When AlGa2Sb3 in Cc is calculated with DFT (PBEsol), the cell volume is 689.3 Å³, the number of formula units Z is 4 and the volume per atom is 28.72 Å³.

When NiPrON in Pmmm is calculated with DFT (PBEsol), the volume of the unit cell (4 atoms) is 46.31 Å³.

When Ba2FeRuO6 in Fm-3m is calculated with PET-OMat-S (machine-learned potential), the unit cell volume (Z = 4) is 530.4 Å³.

We ran r2SCAN meta-GGA on ZnRb2Cl4 in I4/mmm and found that its cell volume is 397.0 Å³ and its number of formula units Z is 2.

When PdS2 in P-3m1 is calculated with DFT-LDA, the cell volume is 47.94 Å³ and the number of atoms in the cell is 3.

We ran PET-MAD-S 1.6 (machine-learned potential) on CuYGeS3 in P21/m and found that its unit cell volume (12 atoms) is 253.6 Å³.

We ran AM05 on Pt3NiSi4 in Pm and found that its volume of the conventional unit cell (Z = 1) is 112.9 Å³.

We ran DFT (PBEsol) on Al6CoLa in P4/mmm and found that its volume of the unit cell is 145.9 Å³, its number of atoms in the cell is 8 and its volume per atom is 18.24 Å³.

We ran HSEsol on V2CuO6 in P-1 and found that its unit cell volume (9 atoms) is 112.4 Å³.

When Ti2FeO5 in Cmcm is calculated with r2SCAN+U, the volume of the unit cell (32 atoms) is 371.8 Å³ and the volume per atom is 11.62 Å³.

We ran DFT (PBE) on TaAlO4 in Cmmm and found that its cell volume (12 atoms) is 126.1 Å³.

When PtPd5Ba4P6 in Immm is calculated with r2SCAN meta-GGA, the volume of the conventional unit cell is 662.4 Å³ and the number of formula units Z is 2.

We ran DFT-LDA on cubic PbCsCl3 and found that its conventional cell volume (5 atoms) is 169.3 Å³ and its volume per atom is 33.86 Å³.

When Ba3Ca2Au2Te2 in R-3m is calculated with DFT (PBEsol), the unit cell volume (hexagonal axes) is 995.0 Å³, the number of formula units Z is 3 and the volume per atom is 36.85 Å³.

When MnLu2S4 thiospinel is calculated with r2SCAN meta-GGA, the unit cell volume is 1295 Å³, the number of atoms in the cell is 56 and the volume per atom is 23.12 Å³.

When MoWN in I-4m2 is calculated with DFT (PBEsol), the unit cell volume (12 atoms) is 142.0 Å³.

We ran r2SCAN meta-GGA on Sr2ZnSi in P21/m and found that its unit cell volume is 236.1 Å³ and its number of atoms in the cell is 8.

We ran PET-OMat-S (machine-learned potential) on V4Se3S in Pm and found that its volume of the conventional unit cell is 123.8 Å³ and its number of formula units Z is 1.

When Ta2LiNaS4 in P-3m1 is calculated with r2SCAN+D3(BJ)-ATM, the unit cell volume (8 atoms) is 131.2 Å³.

When AuTe2I in Pmma is calculated with r2SCAN+rVV10, the cell volume V (Z = 2) is 247.8 Å³.

When HoSI in Pmmn is calculated with MACE-MPA-0+D3(BJ) (machine-learned potential) (remark: doubtful: it relaxed to a cell whose proportions differ from the given one's by over 8%), the volume of the unit cell is 203.2 Å³ and the number of formula units Z is 2.

When LiNdS2 in R-3m is calculated with r2SCAN+rVV10, the volume of the conventional unit cell (hexagonal axes, Z = 3) is 262.1 Å³.

We ran rVV10 on LaSiAl in P63/mmc and found that its cell volume is 139.7 Å³ and its number of formula units Z is 2.

When TlLaMo2O8 in I-4 is calculated with r2SCAN meta-GGA, the volume of the conventional unit cell (Z = 2) is 368.6 Å³.

We ran r2SCAN+D3(BJ) on SnNbS2Se2 in Cm and found that its unit cell volume (12 atoms) is 280.5 Å³.

We ran PBEsol+D3(BJ) on antiperovskite BiCa3N in Pm-3m and found that its cell volume is 109.3 Å³ and its number of atoms in the cell is 5.

We ran DFT-LDA on Al3Ga2PSb4 in R3m and found that its unit cell volume (hexagonal axes, 30 atoms) is 796.9 Å³.

When In3Tm in Pm-3m is calculated with PET-OMat-S (machine-learned potential), the unit cell volume (Z = 1) is 99.36 Å³ and the volume per atom is 24.84 Å³.

We ran r2SCAN meta-GGA on Co4Cu3BiO12 in Im-3 and found that its volume of the unit cell (40 atoms) is 361.6 Å³.

When CsKPdC2 in P3m1 is calculated with rev-vdW-DF2, the cell volume is 136.8 Å³ and the number of formula units Z is 1.

When In3Ga5N8 in P3m1 is calculated with DFT (PBE), the volume of the unit cell is 213.6 Å³ and the number of atoms in the cell is 16.

We ran DFT (PBEsol) on FeBi2MnO6 in R-3 and found that its unit cell volume (hexagonal axes) is 346.6 Å³ and its number of formula units Z is 3.